Simulation summary

[r2SCAN meta-GGA] SrNi5Sn2 in Immm, No. 71: optical reflectivity R at 450 nm = 47 %, optical reflectivity R at 550 nm = 53 %, optical reflectivity R at 633 nm = 59 %, optical reflectivity R at 650 nm = 61 %
[r2SCAN meta-GGA] SrRuRhP2 in I-4m2, No. 119: optical reflectivity R at 450 nm = 40 %, optical reflectivity R at 550 nm = 43 %, optical reflectivity R at 633 nm = 46 %, optical reflectivity R at 650 nm = 47 %